DFT results

| compound | symmetry | system | theory | surface energy [J/m²] |
|---|---|---|---|---|
| Nb2Au3(110) surface | I4/mmm, No. 139 | 4.1-Å-thick slab | SevenNet-0 (machine-learned potential) | 1.20 |